| Crystal | Symmetry | Functional | Result |
|---|---|---|---|
| K<sub>2</sub>PmDySe<sub>4</sub> | P2/m, No. 10 | r2SCAN+rVV10 | unit cell volume (Z = 1) 233.7 Å³ |
| Gd<sub>3</sub>SnC | Pm-3m, No. 221 | r2SCAN meta-GGA | unit cell volume 121.0 Å³; number of atoms in the cell 5 |
| HfZrPt2S8 | P2/m | rev-vdW-DF2 | unit cell volume (12 atoms) 245.0 Å³ |
| MgNi<sub>3</sub>O<sub>6</sub> | R3, No. 146 | r2SCAN meta-GGA | unit cell volume (hexagonal axes, Z = 3) 272.7 Å³ |
| PtPdGe2 | Pmn21 | DFT (PBEsol) | unit cell volume (8 atoms) 128.1 Å³ |
| Ba<sub>2</sub>Ir<sub>3</sub>Pt | R-3m, No. 166 | SOGGA | unit cell volume (hexagonal axes) 351.8 Å³; number of formula units Z 3 |
| Sr<sub>3</sub>PtAl<sub>2</sub>InGe<sub>2</sub> | Amm2, No. 38 | DFT (PBEsol) | unit cell volume (Z = 2) 413.6 Å³ |
| CaMnSeO<sub>4</sub> | P4/mmm, No. 123 | r2SCAN+U | unit cell volume (Z = 2) 237.4 Å³ |
| trinickel diarsenide | P-6m2, No. 187 | r2SCAN+rVV10 | unit cell volume (5 atoms) 65.30 Å³ |
| Cd<sub>2</sub>SnS<sub>4</sub> | I-42m, No. 121 | DFT-LDA | unit cell volume 340.9 Å³; number of atoms in the cell 14; volume per atom 24.35 Å³ |
| TiTa2C2 | Immm | DFT (PBEsol) | unit cell volume (Z = 2) 124.9 Å³ |
| Zn<sub>2</sub>In<sub>2</sub>GaGe | P1, No. 1 | DFT (PBEsol) | unit cell volume 117.0 Å³; number of atoms in the cell 6 |
| Ba<sub>4</sub>Zr<sub>3</sub>Se<sub>10</sub> | I4/mmm, No. 139 | DFT (PBEsol) | unit cell volume (34 atoms) 985.5 Å³ |
| CaFe<sub>5</sub>As<sub>3</sub> | P2<sub>1</sub>/m, No. 11 | r2SCAN meta-GGA | unit cell volume 272.7 Å³; number of atoms in the cell 18; volume per atom 15.15 Å³ |
| RaZn<sub>3</sub>Se<sub>4</sub> | P3<sub>1</sub>21, No. 152 | r2SCAN+rVV10 | unit cell volume (24 atoms) 627.6 Å³ |
| Y<sub>2</sub>CdS<sub>4</sub> thiospinel | - | r2SCAN meta-GGA | unit cell volume 1423 Å³; number of formula units Z 8; volume per atom 25.42 Å³ |
| RbBa<sub>2</sub>TaO<sub>5</sub> | Immm, No. 71 | DFT (PBEsol) | unit cell volume (Z = 2) 314.0 Å³ |
| YCuS<sub>2</sub> | Pnma, No. 62 | r2SCAN meta-GGA | unit cell volume 331.5 Å³; number of atoms in the cell 16 |
| L12 Pt<sub>3</sub>Sn | - | r2SCAN meta-GGA | unit cell volume (4 atoms) 65.24 Å³ |
| Sc4Bi2PSe | P4/mmm | DFT-LDA | unit cell volume 176.5 Å³; number of atoms in the cell 8; volume per atom 22.07 Å³ |
| Ag<sub>16</sub>PbCd<sub>8</sub>Si<sub>7</sub>Se<sub>24</sub>S<sub>8</sub> | Cm, No. 8 | HSEsol | unit cell volume 3122 Å³; number of atoms in the cell 128 |
| Co<sub>3</sub>Ni<sub>3</sub>In<sub>2</sub> | Fmmm, No. 69 | DFT (PBEsol) | unit cell volume 401.6 Å³; number of formula units Z 4; volume per atom 12.55 Å³ |
| Cd4ZnS2Se3 | Imm2 | DFT (PBEsol) | unit cell volume (20 atoms) 510.4 Å³ |
| Mg<sub>2</sub>Zn<sub>3</sub>SSe<sub>4</sub> | P1, No. 1 | DFT-LDA | unit cell volume 230.2 Å³; number of atoms in the cell 10; volume per atom 23.02 Å³ |
| CaGaGe | P6<sub>3</sub>/mmc, No. 194 | r2SCAN meta-GGA | unit cell volume (12 atoms) 265.6 Å³ |
| YSc<sub>2</sub>N<sub>3</sub> | P-3m1, No. 164 | PET-OMat-S (machine-learned potential) | unit cell volume 75.48 Å³; number of atoms in the cell 6; volume per atom 12.58 Å³ |
| Ag<sub>2</sub>TiSnO<sub>6</sub> | P2/m, No. 10 | r2SCAN+rVV10 | unit cell volume 988.8 Å³; number of atoms in the cell 80 |
| Na<sub>2</sub>Pb<sub>2</sub>S<sub>3</sub> | C2/m, No. 12 | DFT (PBEsol) | unit cell volume 395.5 Å³; number of formula units Z 2; volume per atom 28.25 Å³ |
| LaAgCdAs<sub>2</sub> | P3m1, No. 156 | DFT (PBEsol) | unit cell volume 116.9 Å³; number of formula units Z 1; volume per atom 23.38 Å³ |
| Ga3AlN3As | Pm | HSE06 hybrid DFT | unit cell volume (8 atoms) 108.1 Å³; volume per atom 13.51 Å³ |
| graţianite (Bi<sub>2</sub>MnS<sub>4</sub>) | - | r2SCAN meta-GGA | unit cell volume (Z = 4) 672.3 Å³; volume per atom 24.01 Å³ |
| Ga<sub>5</sub>N<sub>4</sub>P | I-4m2, No. 119 | MACE-MPA-0 (machine-learned potential) | unit cell volume 264.8 Å³; number of atoms in the cell 20 |